Calculated properties

We ran r2SCAN on CuAu3F9 (space group C2221) and found that its μ_0M_s is 0.061 T.
We ran r2SCAN on PbAcAg2F8 (space group P-1, No. 2) and found that its μ_0M_s is 0.059 T and its spin polarization ratio at the Fermi level is -100 %.